Computed values

When Sr₃Pd₂ [R3̄] is calculated with r2SCAN, the conventional cell volume (hexagonal axes, 45 atoms) is 1398 Å³ and the volume per atom is 31.07 Å³.

When LuFeZn₄ [F4̄3m] is calculated with PBEsol, the conventional cell volume (Z = 4) is 349.8 Å³ and the volume per atom is 14.58 Å³.

When Rb₂WO₃(TeO₃) [P2₁3] is calculated with HSE06, the conventional cell volume (40 atoms) is 676.8 Å³.

When Mo2WAl [P4/mmm] is calculated with PBEsol, the conventional cell volume (4 atoms) is 60.96 Å³ and the volume per atom is 15.24 Å³.